First-principles data

## K2Ag4S3 in #12, Cd replacing Ag (Cd(Ag)), Wyckoff 4i, x = 0.09, y = 0, z = 0.01, growth conditions giving the defect its lowest formation energy
r2SCAN with HSE06 band edges results
defect formation energy at mid-gap: 0.57 eV

## tetragonal PbTeO3, O vacancy (V(O)), 4a site at x = 0.12, y = 0.48, z = 0.6, growth conditions giving the lowest defect formation energy
r2SCAN with HSE06 band edges results
defect formation energy at mid-gap: 0.50 eV

## LiCaYBr6 in #163, Tm replacing Ca (Tm(Ca)), at the defect's most favorable μ limit
r2SCAN+rVV10 with HSE06 band edges results
remark: further charges may be stable
defect formation energy at mid-gap: -0.83 eV

## BaGa2Se4 in #66, Ba vacancy (V(Ba)), at the defect's most favorable μ limit
r2SCAN+rVV10 with HSE06 band edges results
remark: further charges may be stable
defect formation energy at mid-gap: 1.00 eV

## BeAl2SiN4 in #121, Tm replacing Al (Tm(Al)), at the defect's most favorable μ limit
r2SCAN with HSE06 band edges results
defect formation energy at mid-gap: 2.88 eV

## Y4Al2O9 in #14, O self-interstitial (O(i)), at the defect's most favorable μ limit
r2SCAN with HSE06 band edges results
remark: further charges may be stable
defect formation energy at mid-gap: 0.36 eV

## PtN2 in #205, N vacancy (V(N)), assuming phase equilibrium with the bulk decomposition products
r2SCAN with HSE06 band edges results
remark: further charges may be stable
defect formation energy at mid-gap: 2.64 eV

## cubic RuTe2, Se replacing Te (Se(Te)), at the defect's most favorable μ limit
r2SCAN with HSE06 band edges results
defect formation energy at mid-gap: 0.23 eV

## Ag2GaBS4 in #82, B vacancy (V(B)), at the defect's most favorable μ limit
r2SCAN with HSE06 band edges results
defect formation energy at mid-gap: 1.83 eV

## GaAs, Ba replacing Ga (Ba(Ga)), at the defect's most favorable μ limit
r2SCAN with HSE06 band edges results
defect formation energy at mid-gap: 3.52 eV

## wurtz-stannite Cu2HgSiS4, Hg antisite on the Cu site (Hg(Cu)), at the defect's most favorable μ limit
r2SCAN with HSE06 band edges results
remark: further charges may be stable
defect formation energy at mid-gap: 0.63 eV

## shandite Co3InSnS2, Sn vacancy (V(Sn)), at the defect's most favorable μ limit
r2SCAN with HSE06 band edges results
defect formation energy at mid-gap: 2.65 eV

## Ag2Al2TeS3 in #5, Te antisite on the Al site (Te(Al)), at the defect's most favorable μ limit
r2SCAN with HSE06 band edges results
defect formation energy at mid-gap: 2.44 eV

## Rb2K2OI2 in #139, interstitial H atom (H(i)), at the defect's most favorable μ limit
r2SCAN+rVV10 with HSE06 band edges results
remark: further charges may be stable
defect formation energy at mid-gap: -0.08 eV

## cinnabar-type HgSe in #154, Hg vacancy (V(Hg)), at the defect's most favorable μ limit
r2SCAN+rVV10 with HSE06 band edges results
defect formation energy at mid-gap: 1.10 eV

## BaLa2ZnS5 in #140, Ba vacancy (V(Ba)), at the defect's most favorable μ limit
r2SCAN with HSE06 band edges results
remark: further charges may be stable
defect formation energy at mid-gap: 1.40 eV

## BaMoO4 in #11, interstitial H atom (H(i)), at the defect's most favorable μ limit
r2SCAN with HSE06 band edges results
remark: further charges may be stable
defect formation energy at mid-gap: 0.72 eV

## GaAlSb2 in P-4m2, C on Sb's site, in the growth that favours it most
r2SCAN+rVV10 with HSE06 band edges results
defect formation energy at mid-gap: 1.89 eV

## Na5Pr4Si4O16F in I-4, Na vacancy, site 2a at 0 0 0, in the growth that favours it most
r2SCAN with HSE06 band edges results
remark: further charges may be stable
defect formation energy at mid-gap: -0.02 eV

## TiAs2O7 in C2/c, Ho on Ti's site, in the growth that favours it most
r2SCAN with HSE06 band edges results
remark: further charges may be stable
defect formation energy at mid-gap: 2.27 eV

## InAs, vanadium replacing In, at the defect's most favorable μ limit
r2SCAN+rVV10 with HSE06 band edges results
defect formation energy at mid-gap: 1.24 eV

## CuIn2PS2 in I-4m2, Ni on Cu's site, in the growth that favours it most
r2SCAN with HSE06 band edges results
defect formation energy at mid-gap: 0.63 eV

## Ag2PSe3 in #19, Se vacancy (V(Se)), 4a site at x = 0.24, y = 0.2, z = 0.79, growth conditions giving the lowest defect formation energy
r2SCAN with HSE06 band edges results
defect formation energy at mid-gap: 0.70 eV

## ordered Cd0.5Zn0.5S in #33, Li replacing Cd (Li(Cd)), at the defect's most favorable μ limit
r2SCAN with HSE06 band edges results
defect formation energy at mid-gap: 0.12 eV

## In2GeSe in #122, interstitial H atom (H(i)), at the defect's most favorable μ limit
r2SCAN+rVV10 with HSE06 band edges results
defect formation energy at mid-gap: 1.04 eV

## Hg4BeSe5 in #82, Be vacancy (V(Be)), at the defect's most favorable μ limit
r2SCAN+rVV10 with HSE06 band edges results
remark: further charges may be stable
defect formation energy at mid-gap: 1.10 eV

## Zn2SnSiP4 in #82, Sb replacing Sn (Sb(Sn)), at the defect's most favorable μ limit
r2SCAN with HSE06 band edges results
defect formation energy at mid-gap: 1.07 eV

## SrBi6O4(PO4)4 in #2, Sr vacancy (V(Sr)), at the defect's most favorable μ limit
r2SCAN with HSE06 band edges results
defect formation energy at mid-gap: 0.26 eV

## ordered Mg0.5Hg0.5S in #156, Li replacing Mg (Li(Mg)), at the defect's most favorable μ limit
r2SCAN with HSE06 band edges results
defect formation energy at mid-gap: 0.25 eV

## ordered BaSe0.5S0.5 in #166, F replacing Se (F(Se)), at the defect's most favorable μ limit
r2SCAN+rVV10 with HSE06 band edges results
remark: further charges may be stable
defect formation energy at mid-gap: -0.60 eV

## Zn2WO4 in #15, O self-interstitial (O(i)), at the defect's most favorable μ limit
r2SCAN with HSE06 band edges results
remark: further charges may be stable
defect formation energy at mid-gap: 0.27 eV

## AuGaS2 in #9, Fe replacing Ga (Fe(Ga)), at the defect's most favorable μ limit
r2SCAN with HSE06 band edges results
defect formation energy at mid-gap: 0.11 eV